Crystal; Space group; Method; Isochoric molar heat capacity at 50 K [J/(mol K)]; Isochoric molar heat capacity at 100 K [J/(mol K)]; Isochoric molar heat capacity at 200 K [J/(mol K)]; Isochoric molar heat capacity at 298 K [J/(mol K)]; Isochoric molar heat capacity at 600 K [J/(mol K)]; Isochoric molar heat capacity at 1000 K [J/(mol K)]
monoclinic ordered Sr₀.₅Ca₁.₅CuO₃; Cm; DFT-r2SCAN; 15.6; 55.2; 104.4; 124.8; 142.8; 147.0